Computed values

D019 MoCo3 by PET-OMat-S (machine-learned potential) => cell volume (8 atoms) 91.49 Å³, volume per atom 11.44 Å³
TiNb2WN4 (space group Pmm2) by rev-vdW-DF2 => cell volume (Z = 1) 81.97 Å³
CsLaV2O7 (space group P4/mmm) by PBE+U => cell volume (Z = 1) 157.6 Å³
Nb4ZnC2As (space group P-6m2) by r2SCAN => cell volume 115.6 Å³, number of atoms in the cell 8
BiAs (space group Pnma) by r2SCAN+rVV10 => cell volume (Z = 4) 227.3 Å³
zinc-blende molybdenum mononitride by PBE+D3(BJ) => cell volume 98.00 Å³, number of formula units Z 4
Mg5Au6Sn (space group Cmmm) by r2SCAN => cell volume 434.2 Å³, number of formula units Z 2
molybdenum rhenium telluride MoReTe4 (space group P-6m2) by rev-vdW-DF2 => cell volume (6 atoms) 152.9 Å³